Computed values

Calculations on SnSb3 in R-3m with PBEsol yield a unit cell volume (hexagonal axes) of 696.5 Å³, a number of formula units Z of 6 and a volume per atom of 29.02 Å³.
With r²SCAN, we obtain for BaZnAlSi2 in I-4m2 a unit cell volume of 209.3 Å³, a number of formula units Z of 2 and a volume per atom of 20.93 Å³.